hexagonal CdCuPr(10-10) slab (P-62m, no. 189), terminated by Pr over Cu by r²SCAN -> directionally averaged tensile surface stress 0.9 N/m
monoclinic Ga3Pd4Mg2(20-3) slab (C2/m, no. 12), terminated by Ga over Pd by r²SCAN -> directionally averaged tensile surface stress 2.2 N/m
orthorhombic Bi2OS2(150) slab (Cmc21, no. 36), terminated by a half layer of O2S2 over Bi by r²SCAN -> directionally averaged tensile surface stress -0.2 N/m
Sc6FeTe2 (P-62m), (10-10) surface, ending in Sc over Te by r²SCAN -> directionally averaged tensile surface stress 0.2 N/m
orthorhombic CuCo2Y2(101) slab (Immm, no. 71), terminated by a half layer of Cu over Y by r²SCAN -> directionally averaged tensile surface stress 2.2 N/m
monoclinic La4B2CI5(100) slab (C2/m, no. 12), terminated by 2 I over LaI2 by r2SCAN+rVV10 -> directionally averaged tensile surface stress 0.0 N/m
SrCu2Sn2 (C2/m), (100) surface, ending in half a plane of Sr over Sn by r²SCAN -> directionally averaged tensile surface stress -0.2 N/m
CaMg2Pt (Pnma), (011) surface, ending in CaMg over Pt by r²SCAN -> directionally averaged tensile surface stress 0.3 N/m
orthorhombic Sn2Pt2VSc(010) slab (Pmn21, no. 31), terminated by VPtSn over Pt by r²SCAN -> directionally averaged tensile surface stress -0.4 N/m
monoclinic AuY6S5(131) slab (C2/m, no. 12), terminated by AuY6S5 over AuY6S5 by r²SCAN -> directionally averaged tensile surface stress 1.6 N/m
tetragonal GaIn3Rh4(100) slab (P4/mmm, no. 123), terminated by a half layer of Rh over In3Ga by r²SCAN -> directionally averaged tensile surface stress 1.1 N/m
orthorhombic RhLa(001) slab (Cmcm, no. 63), terminated by RhLa over RhLa by r²SCAN -> directionally averaged tensile surface stress 1.3 N/m
triclinic V2FeAgO7(100) slab (P-1, no. 2), terminated by O over O and AgFe by r2SCAN+U -> directionally averaged tensile surface stress 0.2 N/m
cubic FeVSb(110) slab (F-43m, no. 216), terminated by FeVSb over FeVSb by r²SCAN -> directionally averaged tensile surface stress 0.1 N/m
triclinic Zn3(HPO4)(SeO3)2·H2O(011) slab (P-1, no. 2), terminated by ZnHSe over O by r²SCAN -> directionally averaged tensile surface stress 0.5 N/m
orthorhombic InBa2SbSe5(100) slab (Cmc21, no. 36), terminated by InBa2SbSe5 over InBa2SbSe5 by r2SCAN+rVV10 -> directionally averaged tensile surface stress 0.0 N/m
EuAuAs (P63/mmc), (10-10) surface, ending in half a plane of Eu over AuAs by r²SCAN -> directionally averaged tensile surface stress -0.2 N/m
trigonal Cd2TeSe(11-20) slab (P3m1, no. 156), terminated by Cd2TeSe over Cd2TeSe by r2SCAN+rVV10 -> directionally averaged tensile surface stress 0.3 N/m
tetragonal Ir2ThSi2(112) slab (P4/nmm, no. 129), terminated by IrSi over Th2Ir2Si2 by r²SCAN -> directionally averaged tensile surface stress 1.5 N/m
tetragonal Ga3Mn(100) slab (P42/mnm, no. 136), terminated by a half layer of Ga over Mn by r²SCAN -> directionally averaged tensile surface stress 0.6 N/m
rhombohedral MoTiC2(10-14) slab (R-3m, no. 166), terminated by MoTiC2 over MoTiC2 by r²SCAN -> directionally averaged tensile surface stress 3.2 N/m
orthorhombic Bi2O6Se(111) slab (Ccce, no. 68), terminated by O over 2 Bi by r²SCAN -> directionally averaged tensile surface stress 0.2 N/m
cubic CdCu4Yb(110) slab (F-43m, no. 216), terminated by a half layer of Cu over YbCu2Cd by r²SCAN -> directionally averaged tensile surface stress 0.8 N/m
C54 titanium digermanide(131) slab, terminated by TiGe2 over TiGe2 by r²SCAN -> directionally averaged tensile surface stress 0.8 N/m